Computed values

PET-MAD-S 1.6 (machine-learned potential) gives CsSnIBr$_{2}$ perovskite [P4/mmm, #123] a conventional cell volume of 211.2 Å³ and a number of formula units Z of 1.
optPBE-vdW gives titanium tantalum vanadium nitride (TiTa$_{2}$V$_{3}$N$_{6}$) [P3m1, #156] a conventional cell volume of 117.0 Å³ and a number of atoms in the cell of 12.
DFT-HSE06 predicts that Cd2 Pb2 S1 Se2 Te1 [Amm2, #38] has a conventional cell volume of 554.3 Å³ and a number of formula units Z of 2.
DFT-PBEsol gives β-uranium disilicide [P6/mmm, #191] a conventional cell volume of 52.01 Å³ and a number of formula units Z of 1.